Within r²SCAN+rVV10, cesium thallium selenide (CsTlSe<sub>2</sub>) in I4/mcm, tetragonal is found to have a mean atomic volume of 33.4 A^3/atom.

Within DFT (PBEsol), scandium mercury hydride (ScHgH) in P4/nmm, tetragonal is found to have a mean atomic volume of 14.6 A^3/atom.

Within PET-OMAD-S (machine-learned potential), cadmium zinc sulfide (CdZnS<sub>2</sub>) in P-4m2, tetragonal is found to have a mean atomic volume of 21.8 A^3/atom.

KSrPSe4 in P21/m was studied in r²SCAN+rVV10, where its mean atomic volume equals 29.1 A^3/atom.

the Sm-Pt-Cd compound Sm<sub>4</sub>PtCd in F-43m, cubic was studied in r2SCAN meta-GGA, where its mean atomic volume equals 28.1 A^3/atom.

hafnium niobium silicide (HfNbSi) in P3m1, trigonal was studied in r2SCAN meta-GGA, where its mean atomic volume equals 19.1 A^3/atom.

Within r²SCAN+rVV10, K2 Mo1 O3 S1 in C2/m, monoclinic is found to have a mean atomic volume of 19.8 A^3/atom.

sodium lithium antimonide (NaLi<sub>2</sub>Sb) in Fm-3m, cubic was studied in DFT (PBE), where its mean atomic volume equals 20.0 A^3/atom.